{"compound": "half-Heusler ScAuSn", "space_group": "F-43m, cubic", "method": "PBE", "unit cell volume (12 atoms) [Å³]": 275.5}
{"compound": "HfMoS₃Te", "space_group": "P3m1, trigonal", "method": "r2SCAN+rVV10", "unit cell volume (Z = 1) [Å³]": 132.7}
{"compound": "A-Gd₂O₃", "method": "r2SCAN", "unit cell volume (5 atoms) [Å³]": 70.95}
{"compound": "Pb₂SnTiO₆", "space_group": "Pmm2, orthorhombic", "method": "PBE", "unit cell volume (Z = 1) [Å³]": 148.8}
{"compound": "InScO3", "space_group": "R3m", "method": "PBE", "unit cell volume (hexagonal axes) [Å³]": 199.3, "number of atoms in the cell": 15}
{"compound": "LiPt", "space_group": "P-6m2", "method": "r2SCAN", "unit cell volume [Å³]": 27.20, "number of atoms in the cell": 2}
{"compound": "V₂WTiO₈", "space_group": "Pm, monoclinic", "method": "revTPSS", "unit cell volume (Z = 1) [Å³]": 127.1}
{"compound": "cubic CaF₂", "method": "OFR2", "unit cell volume (12 atoms) [Å³]": 157.9}
{"compound": "Ag5In4Sn", "space_group": "Cm", "method": "PBEsol", "unit cell volume [Å³]": 416.8, "number of formula units Z": 2}
{"compound": "PbSrNb2O6", "space_group": "P4/mmm", "method": "PBE", "unit cell volume [Å³]": 135.0, "number of atoms in the cell": 10}
{"compound": "CuNiAl₁₂", "space_group": "R-3, rhombohedral", "method": "EAM (force field)", "unit cell volume (hexagonal axes, 42 atoms) [Å³]": 669.5}
{"compound": "Al2InGaN4", "space_group": "Amm2", "method": "LDA", "unit cell volume (16 atoms) [Å³]": 184.9}
{"compound": "ordered Sn₀.₃₇₅Si₀.₆₂₅", "space_group": "P-43m, cubic", "method": "PBEsol", "unit cell volume [Å³]": 200.2, "number of atoms in the cell": 8, "volume per atom [Å³]": 25.02}
{"compound": "Na₂AcYS₄", "space_group": "P2/m, monoclinic", "method": "PBEsol", "unit cell volume [Å³]": 195.3, "number of atoms in the cell": 8, "volume per atom [Å³]": 24.41}
{"compound": "Li2GeSe3", "space_group": "Cmc21", "method": "r2SCAN+rVV10", "unit cell volume (24 atoms) [Å³]": 558.0, "volume per atom [Å³]": 23.25}
{"compound": "Au₂AgPd₃In₂", "space_group": "C222, orthorhombic", "method": "HSE06", "unit cell volume (Z = 2) [Å³]": 274.4, "volume per atom [Å³]": 17.15}
{"compound": "Sr₂MgF₆", "space_group": "I4/mmm, tetragonal", "method": "HSE06", "unit cell volume [Å³]": 243.7, "number of atoms in the cell": 18}
{"compound": "Rb2N3I", "space_group": "P4/mbm", "method": "PBEsol", "unit cell volume [Å³]": 308.4, "number of atoms in the cell": 12}
{"compound": "Cu₇Tl", "space_group": "Fm-3m, cubic", "method": "PET-OMAD-S (machine-learned potential)", "unit cell volume [Å³]": 410.5, "number of atoms in the cell": 32, "volume per atom [Å³]": 12.83}
{"compound": "Ti₂HfC₃", "space_group": "I4/mmm, tetragonal", "method": "PET-OMAD-S (machine-learned potential)", "unit cell volume [Å³]": 129.5, "number of atoms in the cell": 12}
{"compound": "PF₃", "space_group": "Cm, monoclinic", "method": "HSE06+D3", "unit cell volume (8 atoms) [Å³]": 145.0}
{"compound": "Hf3TiAlSi3", "space_group": "Pm", "method": "PET-OMAD-S (machine-learned potential)", "unit cell volume (8 atoms) [Å³]": 133.8}
{"compound": "Mn3HgS3Se", "space_group": "Pm", "method": "PBEsol", "unit cell volume [Å³]": 183.8, "number of atoms in the cell": 8, "volume per atom [Å³]": 22.97}
{"compound": "Ni₃Sb", "space_group": "Pm-3m, cubic", "method": "PBEsol", "unit cell volume (Z = 1) [Å³]": 49.89}
{"compound": "InN", "method": "AM05", "unit cell volume [Å³]": 63.53, "number of formula units Z": 2}
{"compound": "ZrTa2C3", "space_group": "P-3m1", "method": "LAK", "unit cell volume (Z = 1) [Å³]": 71.55, "volume per atom [Å³]": 11.92}
{"compound": "Zr₄Ir₄Si₃Ge", "space_group": "Pm, monoclinic", "method": "PET-OMat-S (machine-learned potential)", "unit cell volume [Å³]": 197.3, "number of formula units Z": 1}
{"compound": "BAl3P3As", "space_group": "P3m1", "method": "r2SCAN+D3(BJ)", "unit cell volume [Å³]": 149.7, "number of formula units Z": 1, "volume per atom [Å³]": 18.71}
{"compound": "ZrCoPd₂", "space_group": "P6₃/mcm, hexagonal", "method": "r2SCAN", "unit cell volume [Å³]": 362.4, "number of formula units Z": 6}
{"compound": "Ba₃SnO₄", "space_group": "Pmm2, orthorhombic", "method": "r2SCAN", "unit cell volume (8 atoms) [Å³]": 157.6}
{"compound": "U₃TiGe₅", "space_group": "P6₃/mcm, hexagonal", "method": "r2SCAN", "unit cell volume (Z = 2) [Å³]": 365.4}
{"compound": "ordered Mg₀.₅Zn₀.₅Ga₂O₄", "space_group": "R3m, rhombohedral", "method": "r2SCAN", "unit cell volume (hexagonal axes, 42 atoms) [Å³]": 429.1, "volume per atom [Å³]": 10.22}